rhombohedral Nb2Ti3Ir (No. 166)
functional: DFT-HSE06
lowest zone-center optical phonon frequency (negative if imaginary): 91.78 cm^-1

K2CaH3F (Immm), +1% biaxial strain in the (001) plane
functional: PBEsol+D4
lowest zone-center optical phonon frequency (negative if imaginary): 68.48 cm^-1

orthorhombic WRh (No. 51), +2.4% biaxial strain in the (010) plane, other dimensions held
functional: PET-OMat-S (machine-learned potential)
lowest zone-center optical phonon frequency (negative if imaginary): 58.21 cm^-1

RhPd2Sn (P4/mmm)
functional: HSEsol
lowest zone-center optical phonon frequency (negative if imaginary): 119.7 cm^-1

rhombohedral Li2ZrCl6 (No. 148)
functional: HSE06+D3
lowest zone-center optical phonon frequency (negative if imaginary): 88.65 cm^-1

tetragonal AgTi4 (No. 139)
functional: DFT-r2SCAN
lowest zone-center optical phonon frequency (negative if imaginary): 99.67 cm^-1

zincblende GaAs, +6.75% shear strain between [001] and [110]
functional: PBEsol+D3
lowest zone-center optical phonon frequency (negative if imaginary): 263.9 cm^-1

orthorhombic Ca7Pd2Au2 (No. 44)
functional: MACE-MPA-0 (machine-learned potential)
lowest zone-center optical phonon frequency (negative if imaginary): 41.49 cm^-1

monoclinic Au2Al2SSe3 (No. 5)
functional: DFT-PBEsol
lowest zone-center optical phonon frequency (negative if imaginary): 35.34 cm^-1
orientationally averaged electronic relative permittivity εr,∞: 8.631
orientationally averaged refractive index in the long-wavelength limit: 2.938

akimotoite (MgSiO3) (No. 148), +6.75% shear strain between [11-20] and [0001]
functional: DFT-PBEsol
lowest zone-center optical phonon frequency (negative if imaginary): 261.4 cm^-1

orthorhombic HgZn3SeTe3 (No. 25), +2.25% shear strain between [100] and [010]
functional: SevenNet-l3i5 (machine-learned potential)
lowest zone-center optical phonon frequency (negative if imaginary): 26.53 cm^-1

orthorhombic HfPdNiCu (No. 47)
functional: PET-OMat-S (machine-learned potential)
lowest zone-center optical phonon frequency (negative if imaginary): 55.96 cm^-1